{"formula": "Pt2CoTi", "sg": "P4/mmm, No. 123", "xc": "r²SCAN", "Ti 3d PDOS at E_F (states/eV/Ti atom)": 0.33, "Co 3d PDOS at E_F (states/eV/Co atom)": 0.30, "Pt 5d PDOS at E_F (states/eV/Pt atom)": 0.12}
{"formula": "FeCuCl4", "sg": "P-42c, No. 112", "xc": "r2SCAN+U+rVV10", "ΔE to next VB (same spin) [eV]": 0.00}
{"formula": "C15H17Cl2NO2", "sg": "P-1, No. 2", "xc": "r2SCAN+rVV10", "V/N [Å³/atom]": 9.5}
{"formula": "C8H5NO", "sg": "P2_1/c, No. 14", "xc": "r2SCAN+rVV10", "formation enthalpy [eV per atom]": -0.02}
{"formula": "As2SeS2", "sg": "P2_1/c, No. 14", "case": "Sn dopant on an As site (Sn_{As}), 4e site (0.29, 0.67, 0.98)", "xc": "r2SCAN+rVV10 with HSE06 band edges", "no-phonon line energy for electron trapping by the defect in charge state 0 [eV]": 1.04, "Franck-Condon shift d_FC for capture of an electron by a center of charge 0 [eV]": 0.25, "average phonon energy for electron capture in charge state 0 [meV]": 28, "lower-bound Huang-Rhys factor for capture of an electron by the defect with charge 0": 8.9, "classical NMP barrier (e⁻ capture, initial charge state 0) [eV]": 0.64, "luminescence band maximum for radiative capture of an electron by the defect with charge 0 [eV]": 0.79}
{"formula": "ordered Rb1.5Na0.5SeO3", "sg": "P-3m1, No. 164", "xc": "r²SCAN", "V_zz at the Na nucleus [×10²¹ V/m²]": -0.076, "η_Q(Na)": 0.00, "absolute value of the nuclear quadrupole coupling constant of sodium [MHz]": 0.192, "highest Na NQR frequency [MHz]": 0.096, "V_zz at the Se nucleus [×10²¹ V/m²]": -32.2, "η_Q(Se)": 0.00}
{"formula": "lithium superoxide", "sg": "Immm, No. 71", "xc": "r²SCAN", "ħω_max [meV]": 150}
{"formula": "A15 trivanadium silicide", "sg": "Pm-3n, No. 223", "case": "isolated As impurity", "xc": "r²SCAN", "remark": "it replaces Si; with a chemical potential of -1.87 eV for the replaced atom", "solution enthalpy referenced to the pure solute element [eV]": -1.99}
{"formula": "alpha-P3N5", "sg": "C2/c", "case": "Si on N's site, site 8f at 0.14 0.36 0.9", "xc": "DD-RSH-CAM", "transition level ε(0/−) measured from the VBM [eV]": 2.53, "transition level ε(0/−) measured down from the CBM [eV]": 3.89}
{"formula": "FeMnTiSi", "sg": "F-43m, No. 216", "xc": "r²SCAN", "intensity reflection coefficient at 450 nm [%]": 55, "intensity reflection coefficient at 550 nm [%]": 56, "intensity reflection coefficient at 633 nm [%]": 54, "intensity reflection coefficient at 650 nm [%]": 54}
{"formula": "Ga2Al2N3P", "sg": "P3m1", "case": "-0.8% biaxial strain in the (0001) plane", "xc": "r²SCAN", "wavenumber of the lowest-lying optical phonon at the Brillouin zone centre (negative if imaginary) [1/cm]": 78.52}
{"formula": "Au6CuGe", "sg": "I4/mmm, No. 139", "xc": "r²SCAN", "absorption cross section per unit volume of a small sphere in water from 400 to 700 nm [μm²/μm³]": 22, "absorption cross section per unit volume of a small sphere in water from 700 to 1350 nm [μm²/μm³]": 2.9}